{"compound": "NaIBr3", "space_group": "#2", "method": "PET-OMat-S (machine-learned potential)", "unit cell volume (Z = 2) [Å³]": 379.2, "volume per atom [Å³]": 37.92}
{"compound": "SnSe", "space_group": "#221", "method": "WC", "unit cell volume (Z = 1) [Å³]": 46.81, "volume per atom [Å³]": 23.40}